First-principles data

- Al2DySi2(0001) surface (P-3m1, #164): the study of adsorption in HSE06+D4 (starting from r2SCAN's structures) H adsorption energy (HSE06+D4) -0.291 eV
- RuVP2(110) surface (Pmc21, #26): the study of adsorption in HSE06+D4 (starting from r2SCAN's structures) H adsorption energy (HSE06+D4) -0.55 eV, N adsorption energy (HSE06+D4) -0.33 eV, hydrogen adsorption energy minus nitrogen adsorption energy using HSE06 with the D4 dispersion correction -0.23 eV
- BiTl3Te(001) surface (P4/nmm, #129), slab: large: the study of adsorption in HSE06+D4 (starting from r2SCAN's structures) H adsorption energy (HSE06+D4) 0.27 eV
- Nb3Te4(10-10) surface (P63/m, #176): the study of adsorption in HSE06+D4 (starting from r2SCAN's structures) H adsorption energy (HSE06+D4) -1.19 eV